Simulation summary

## SnO2 in I-4
DFT (PBEsol) results
remark: without LO-TO splitting
highest phonon wavenumber at q = 0 (without LO–TO splitting): 802 cm^-1
experimental value: SnO2 (rutile, P42/mnm): highest zone-centre phonon = 776 cm⁻¹ (single crystal, B2g, Raman)

## CuRu2O6 in P4_2/mnm
r²SCAN+U results
magnetization M: 0.05 Bohr magnetons per atom

## Sc8CP3Se3 in R-3m
DFT (r2SCAN) results
incompressibility: 84 GPa

## half-Heusler TiCoSb in F-43m
GW (G₀W₀@PBE) results
computed energy band gap: 1.44 eV

## MgTaPtAu in P4mm, 3:3 superlattice
hybrid DFT (HSE06) results
computed energy band gap: 0.00 eV

## ScCo3C in Pm-3m, dilute Cu impurity
DFT (r2SCAN) results
remark: it replaces Co; with a chemical potential of 0.0 eV for the replaced atom
enthalpy of solution from the pure element: 0.65 eV

## NbNi7 in Fm-3m
MS-PBEl results
density of states N(E) averaged over approximately E_F ± 0.2 eV: 0.817 states/eV per atom
DOS spin polarization near E_F: -75.37 %
max. atomic spin moment m_s: 1.012 μ_B

## Li3Tl3MgCl8 in R-3m
r²SCAN+rVV10 results
mean Li Bader volume: 3.7 Å3
mean Tl Bader volume: 29.5 Å3
mean Mg Bader volume: 5.6 Å3
mean Cl Bader volume: 30.4 Å3

## Rb2GaB5O10·4H2O in C222_1
DFT (r2SCAN) results
crystal density: 2.53 g/cc

## Ti5RhSb2 in I4/mcm, (110) surface, ending in Ti2Sb2 over 2 Ti
DFT (r2SCAN) results
work function: 3.96 eV

## ordered Cd0.6Hg0.4Se in R3m
PET-OMat-S (machine-learned potential) results
lowest Γ-point phonon frequency excluding acoustic modes (imaginary reported as negative): 18.42 cm^-1

## ZnLaScCd in I-4m2, same cell size and shape as MgLaScCd
hybrid DFT (HSE06) results
computed energy band gap: 0.00 eV

## sellaite (MgF2), geometry optimized with r2SCAN
HSE06 with spin-orbit coupling results
computed energy band gap: 9.47 eV
experimental value: band gap = 12.2 eV

## AgCuCdSiSe4 in I-4, Cu monovacancy
hybrid DFT (HSE06) results
ε(-/0) − E_v: 0.07 eV
E_c − ε(-/0): 1.30 eV

## Ca4Ag3In in Pmm2
DFT (r2SCAN) results
spectral extent of optical hyperbolicity: 0.00 eV
absorptive part ε_2 of the interband dielectric function averaged from 800 to 2500 nm: 34

## Y3Zn2Si4 in C2/m
DFT (r2SCAN) results
volume per atom: 19.2 A^3/atom

## KSnSb in P6_3mc, mobile electrons
HSE06 + SOC results
Seebeck coefficient α for a doping density of 1e+18/cm³ at 300 K: -488 uV/K
Seebeck coefficient α for a doping density of 1e+19/cm³ at 300 K: -293 uV/K
Seebeck coefficient α for a doping density of 1e+20/cm³ at 300 K: -122 uV/K
Seebeck coefficient α for a doping density of 1e+21/cm³ at 300 K: -33 uV/K

## Ba4Zn3In in I4/mmm
DFT (r2SCAN) results
wavelength of the reflectance dip: 400 nm
reflectance at the local minimum of the reflection spectrum: 49 %

## LaCuS3 in R-3c
DFT (r2SCAN) results
crystal density: 5.059 g/cc
⟨d_NN⟩: 2.488 Å
length of lattice vector a: 6.908 Å
lattice parameter c: 14.23 Å
average S-site bond length (2 nearest neighbors): 2.388 Å

## TiSnSi2Se6 in P-31c
r²SCAN+rVV10 results
crystal density: 4.66 g/cc

## Mg7CdZn8Si16As32 in I-4
r²SCANh results
computed energy band gap: 1.93 eV

## ZrVO4 in C2/c
hybrid DFT (HSE06) results
computed energy band gap: 2.45 eV

## Si0.76Al0.16B0.08O1.88 glass
DFT (r2SCAN) results
remark: a learned potential made the glass
dielectric constant κ (static): 4.190

## amorphous In50Hf27Si17Ge6 oxide
r²SCAN+rVV10 results
remark: a learned potential made the glass
dielectric constant (electronic part): 3.86
static dielectric constant κ: 14.4